Simulation summary

Compound & Space group & Case & Theory & ZPL position for hole capture by a center of charge 0 [eV] & Relaxation energy for hole capture in charge state 0 [eV] & avg. phonon energy (h⁺ capture at q = 0) [meV] & Lower limit on the Huang–Rhys factor for hole capture by a center of charge 0 & Crossing-point barrier for nonradiative multiphonon hole capture by the center in charge state 0 [eV] & E_em (radiative h⁺ capture, initial charge 0) [eV] \\
\hline
Zn₅TeSe₄ & I-4m2, tetragonal & substitutional vanadium on the Zn site, site 4e at 0 0 0.19 & r2SCAN with HSE06 band edges & 1.06 & 0.30 & 21 & 14.0 & 0.50 & 0.77 \\